1. sodium silver zinc fluoride Na3Ag3ZnF8 [R-3m]: r²SCAN cell volume V (hexagonal axes) 630.9 Å³, number of atoms in the cell 45
2. sodium lanthanum tin oxide NaLaSn2O6 [Amm2]: PBE conventional cell volume 277.5 Å³, number of atoms in the cell 20, volume per atom 13.88 Å³
3. Gd2W3O12 (gadolinium tungstate) [Pbcn]: r²SCAN unit cell volume (68 atoms) 1485 Å³, volume per atom 21.84 Å³
4. Cu5 Fe1 Ga2 O13 Rh4 [P-6m2]: r2SCAN+U unit cell volume (25 atoms) 286.2 Å³, volume per atom 11.45 Å³
5. BP [P-6m2]: PBEsol cell volume V 20.41 Å³, number of formula units Z 1
6. B2 Li5 N4 Na1 [Cmcm]: r²SCAN volume of the unit cell 476.6 Å³, number of formula units Z 4, volume per atom 9.930 Å³
7. ordered Hf0.5Zr1.5CAs [P3m1]: MACE-MPA-0 (machine-learned potential) cell volume (8 atoms) 130.8 Å³
8. Cu2IrGa intermetallic [P4/mmm]: HSE06 unit cell volume 51.90 Å³, number of atoms in the cell 4
9. Tl2Mg(CO3)2 [R-3m]: r²SCAN cell volume (hexagonal axes, Z = 3) 466.9 Å³
10. InAlSb2 [R3m]: PBEsol unit cell volume (hexagonal axes, 12 atoms) 382.5 Å³, volume per atom 31.88 Å³
11. TaZr2W4Al [P4/mmm]: r²SCAN cell volume (8 atoms) 139.5 Å³
12. Ba3Cu2O5 [Immm]: MACE-MPA-0 (machine-learned potential) unit cell volume (20 atoms) 335.2 Å³
13. Se5 Sr8 Te1 [C2/m]: PET-OMAD-S (machine-learned potential) unit cell volume 967.7 Å³, number of formula units Z 2
14. tantalum nickel antimonide TaNi9Sb2 [P4/mmm]: r²SCAN conventional cell volume 149.2 Å³, number of formula units Z 1
15. yttrium rhodium hydride YRhH6 [R-3m]: LDA volume of the conventional unit cell (hexagonal axes) 183.9 Å³, number of formula units Z 3
16. rhodium tantalum oxide RhTaO4 [P-42_1m]: r²SCAN volume of the unit cell (24 atoms) 269.0 Å³